Calculated properties

We ran r2SCANh on In$_2$AlN$_3$ (Cmc2$_1$, No. 36) and found that its unit cell volume is 323.3 Å³ and its number of atoms in the cell is 24.
When LiCu$_2$PS$_4$ (I-42m, No. 121) is calculated with HSE06 hybrid DFT, the unit cell volume (Z = 2) is 291.0 Å³.